Compound, Symmetry, Theory, Result
Bi2ZnPd8, C2/m, DFT (r2SCAN), field gradient Vzz (Zn) -2.12 ×10²¹ V/m²; field gradient's asymmetry (Zn) 0.15; quadrupole coupling size (Zn) 6.27 MHz; highest NQR line (Zn) 1.87 MHz; field gradient Vzz (Bi) -16.6 ×10²¹ V/m²; field gradient's asymmetry (Bi) 0.13
C18H11BrN3O4Re, P-1, r2SCAN+rVV10, field gradient Vzz (Re) 18.6 ×10²¹ V/m²; field gradient's asymmetry (Re) 0.54; quadrupole coupling size (Re) 871 MHz; highest NQR line (Re) 248 MHz; field gradient Vzz (Br) 24.3 ×10²¹ V/m²; field gradient's asymmetry (Br) 0.25
NaK2BO3, C2, DFT (r2SCAN), field gradient Vzz (Na) 2.11 ×10²¹ V/m²; field gradient's asymmetry (Na) 0.25; quadrupole coupling size (Na) 5.31 MHz; highest NQR line (Na) 2.68 MHz; field gradient Vzz (B) 2.60 ×10²¹ V/m²; field gradient's asymmetry (B) 0.06
UCaSr2S6, P21/c, r2SCAN+rVV10, field gradient Vzz (Sr) -3.63 ×10²¹ V/m²; field gradient's asymmetry (Sr) 0.63; quadrupole coupling size (Sr) 26.8 MHz; highest NQR line (Sr) 4.32 MHz; field gradient Vzz (Ca) 0.63 ×10²¹ V/m²; field gradient's asymmetry (Ca) 0.67
KSeF5, Pnma, DFT (r2SCAN), field gradient Vzz (K) -0.62 ×10²¹ V/m²; field gradient's asymmetry (K) 0.85; quadrupole coupling size (K) 0.899 MHz; highest NQR line (K) 0.501 MHz; field gradient Vzz (Se) -20.2 ×10²¹ V/m²; field gradient's asymmetry (Se) 0.02
PbO (lead(II) oxide), Pnma, r2SCAN+rVV10, field gradient Vzz (Pb) -44.5 ×10²¹ V/m²; field gradient's asymmetry (Pb) 0.17; field gradient Vzz (O) -2.20 ×10²¹ V/m²; field gradient's asymmetry (O) 0.69; quadrupole coupling size (O) 1.36 MHz; highest NQR line (O) 0.380 MHz
SnAg2SrSe2S2, C2, r2SCAN+rVV10, field gradient Vzz (Se) 25.7 ×10²¹ V/m²; field gradient's asymmetry (Se) 0.64; field gradient Vzz (S) 11.1 ×10²¹ V/m²; field gradient's asymmetry (S) 0.66; quadrupole coupling size (S) 18.7 MHz; highest NQR line (S) 9.99 MHz
PtIrMgB, Amm2, DFT (r2SCAN), field gradient Vzz (Mg) -0.86 ×10²¹ V/m²; field gradient's asymmetry (Mg) 0.51; quadrupole coupling size (Mg) 4.16 MHz; highest NQR line (Mg) 1.19 MHz; field gradient's asymmetry (B) 0.28